Computed values

We ran PBEsol on tetragonal RuCuTi$_{2}$ (P4/mmm) (remark: without LO-TO splitting) and found that its maximum zone-center phonon frequency (no LO-TO splitting) is 322 1/cm.
We ran r2SCAN on cubic Laves phase LaIr$_{2}$ and found that its magnetic moment per atom is 0.0 Bohr magnetons per atom.
We ran r2SCAN on cubic Rb$_{2}$NaSbF$_{6}$ (Fm-3m) and found that its mass density is 4.08 g/cm^3, its energy relative to competing phases is 73 meV atom⁻¹ and its atomization energy per atom is 3.82 eV/atom.
We ran r2SCAN, for the best-conducting or the mean polarisation on tetragonal CaPd$_{2}$Be$_{2}$ (I4/mmm) and found that its lowest plasmon energy (best-conducting or mean polarization) is 8.09 eV.